Calculated properties

formula & symmetry & theory & remark & mixing energy relative to ScS and ScN in the Fm3̄m structure [meV atom⁻¹] \\
\hline
NS₃Sc₄ & Pm3̄m & GGA-PBEsol & doubtful: the cell and its end members may not have kept one structure & 200.8 \\